Ni4YAs2 in #136; DFT-r2SCAN; isochoric heat capacity (50 K): 39.9 J/(mol K); isochoric heat capacity (100 K): 105.7 J/(mol K); isochoric heat capacity (200 K): 151.9 J/(mol K); isochoric heat capacity (298 K): 163.8 J/(mol K); isochoric heat capacity (600 K): 171.5 J/(mol K); isochoric heat capacity (1000 K): 173.6 J/(mol K)
chalcopyrite-type LiPN2; DFT-r2SCAN; isochoric heat capacity (50 K): 1.6 J/(mol K); isochoric heat capacity (100 K): 11.2 J/(mol K); isochoric heat capacity (200 K): 37.6 J/(mol K); isochoric heat capacity (298 K): 56.8 J/(mol K); isochoric heat capacity (600 K): 83.6 J/(mol K); isochoric heat capacity (1000 K): 93.2 J/(mol K)
As2Te2S in #166; r2SCAN+rVV10; isochoric heat capacity (50 K): 56.0 J/(mol K); isochoric heat capacity (100 K): 95.0 J/(mol K); isochoric heat capacity (200 K): 115.5 J/(mol K); isochoric heat capacity (298 K): 120.5 J/(mol K); isochoric heat capacity (600 K): 123.5 J/(mol K); isochoric heat capacity (1000 K): 124.5 J/(mol K)
Cs2Al2As2O7 in Imm2; DFT-r2SCAN; isochoric heat capacity (50 K): 79 J/(mol K); isochoric heat capacity (100 K): 133 J/(mol K); isochoric heat capacity (200 K): 200 J/(mol K); isochoric heat capacity (298 K): 243 J/(mol K); isochoric heat capacity (600 K): 296 J/(mol K); isochoric heat capacity (1000 K): 313 J/(mol K)
AgCuCs4As2 in #12; r2SCAN+rVV10; isochoric heat capacity (50 K): 130.4 J/(mol K); isochoric heat capacity (100 K): 171.2 J/(mol K); isochoric heat capacity (200 K): 191.2 J/(mol K); isochoric heat capacity (298 K): 195.2 J/(mol K); isochoric heat capacity (600 K): 198.4 J/(mol K); isochoric heat capacity (1000 K): 199.2 J/(mol K)
Rh2MnSe4 in #227; DFT-r2SCAN; isochoric heat capacity (50 K): 39.9 J/(mol K); isochoric heat capacity (100 K): 104.3 J/(mol K); isochoric heat capacity (200 K): 151.2 J/(mol K); isochoric heat capacity (298 K): 163.1 J/(mol K); isochoric heat capacity (600 K): 171.5 J/(mol K); isochoric heat capacity (1000 K): 173.6 J/(mol K)
HfTiS6 in Pm; r2SCAN+rVV10; isochoric heat capacity (50 K): 34.4 J/(mol K); isochoric heat capacity (100 K): 92.0 J/(mol K); isochoric heat capacity (200 K): 153.6 J/(mol K); isochoric heat capacity (298 K): 175.2 J/(mol K); isochoric heat capacity (600 K): 192.8 J/(mol K); isochoric heat capacity (1000 K): 196.8 J/(mol K)
Co2MgO4 in #227; r2SCAN+U; isochoric heat capacity (50 K): 5.6 J/(mol K); isochoric heat capacity (100 K): 25.9 J/(mol K); isochoric heat capacity (200 K): 79.8 J/(mol K); isochoric heat capacity (298 K): 116.9 J/(mol K); isochoric heat capacity (600 K): 156.1 J/(mol K); isochoric heat capacity (1000 K): 167.3 J/(mol K)